r2SCAN with HSE06's shift run on glassy Se48Ge27S25 (remark: a learned potential made the glass; this method failed a lab check: Tauc gap, between like materials) finished: computed optical gap E_opt from Tauc extrapolation = 1.916 eV
r2SCAN with HSE06's shift run on amorphous Ta65Zn35 oxide (remark: a learned potential made the glass) finished: computed optical gap E_opt from Tauc extrapolation = 4.724 eV, refractive index at a wavelength of 633 nm = 2.059
r2SCAN with HSE06's shift run on glassy Zr0.81Y0.19O1.03N0.58 (remark: a learned potential made the glass) finished: computed optical gap E_opt from Tauc extrapolation = 3.265 eV, refractive index at a wavelength of 633 nm = 2.442
r2SCAN with HSE06's shift run on amorphous Al59Ba14Hf14Si13 oxynitride with 48% N (remark: a learned potential made the glass) finished: computed optical gap E_opt from Tauc extrapolation = 3.982 eV, refractive index at a wavelength of 633 nm = 1.964
r2SCAN with HSE06's shift run on glassy Al0.91Y0.09O1.5 (remark: a learned potential made the glass) finished: computed optical gap E_opt from Tauc extrapolation = 5.769 eV, refractive index at a wavelength of 633 nm = 1.705
r2SCAN with HSE06's shift run on glassy Ta2O5-ZrO2 (39.9 mol% Ta2O5, balance ZrO2) (remark: a learned potential made the glass) finished: computed optical gap E_opt from Tauc extrapolation = 4.73 eV, refractive index at a wavelength of 633 nm = 2.164
r2SCAN with HSE06's shift run on glassy Al2O3-ZrO2-Nb2O5 (27.6 mol% ZrO2 and 8.6 mol% Nb2O5, balance Al2O3) (remark: a learned potential made the glass) finished: computed optical gap E_opt from Tauc extrapolation = 4.487 eV, refractive index at a wavelength of 633 nm = 1.860
r2SCAN with HSE06's shift run on amorphous Ge43Sb23Te34 (remark: a learned potential made the glass; this method failed a lab check: Tauc gap, between like materials) finished: computed optical gap E_opt from Tauc extrapolation = 0.225 eV
r2SCAN with HSE06's shift run on amorphous Si55Ge45 oxide (remark: a learned potential made the glass) finished: computed optical gap E_opt from Tauc extrapolation = 5.909 eV, refractive index at a wavelength of 633 nm = 1.528
r2SCAN with HSE06's shift run on amorphous Hf62Si26Y12 oxynitride with 40% N (remark: a learned potential made the glass) finished: computed optical gap E_opt from Tauc extrapolation = 3.743 eV, refractive index at a wavelength of 633 nm = 2.219
r2SCAN with HSE06's shift run on amorphous Hf55Al23Zr22 oxynitride with 10% N (remark: a learned potential made the glass) finished: computed optical gap E_opt from Tauc extrapolation = 4.515 eV, refractive index at a wavelength of 633 nm = 2.110
r2SCAN with HSE06's shift run on glassy SnO2-GeO2-In2O3 (22.7 mol% GeO2 and 8.1 mol% In2O3, balance SnO2) (remark: a learned potential made the glass) finished: computed optical gap E_opt from Tauc extrapolation = 2.410 eV, refractive index at a wavelength of 633 nm = 2.030
r2SCAN with HSE06's shift run on glassy Si0.54Mg0.46O0.99N0.37 (remark: a learned potential made the glass) finished: computed optical gap E_opt from Tauc extrapolation = 5.18 eV, refractive index at a wavelength of 633 nm = 1.712